When millerite (nickel monosulfide) [R3m] is calculated with MACE-MPA-0 (machine-learned potential), the total-energy difference E − E_P-3m1 is -85.57 meV atom⁻¹.